1. Sc2GeTe4 in C2/m: the study of doping limits (r2SCAN+rVV10, against HSE06's band edges) p-type Fermi level limit above E_v 0.58 eV, depth of the n-type pinning level below the bottom of the conduction band 0.94 eV, larger of the doping-limit offsets E_C − E_lim(n) and E_lim(p) − E_V 0.94 eV
2. BaSrZrTiN4 in P4mm: the study of doping limits (r2SCAN, against HSE06's band edges) p-type Fermi level limit above E_v 0.38 eV, depth of the n-type pinning level below the bottom of the conduction band -0.89 eV
3. B3AsP2 in P3m1: the study of doping limits (r2SCAN, against HSE06's band edges) p-type Fermi level limit above E_v -1.39 eV, depth of the n-type pinning level below the bottom of the conduction band -0.04 eV
4. Zn2SnSiN4 in Pmn2_1: the study of doping limits (r2SCAN, against HSE06's band edges) p-type Fermi level limit above E_v 0.79 eV, depth of the n-type pinning level below the bottom of the conduction band 0.18 eV